tetragonal MnBeZn₂O₄ (space group I4̄2m)
functional: r2SCAN+rVV10
maximum spin magnetic moment on a single atom: 4.165 μ_B

cubic Rb₂UBr₆ (space group Fm3̄m)
functional: r2SCAN
maximum spin magnetic moment on a single atom: 1.944 μ_B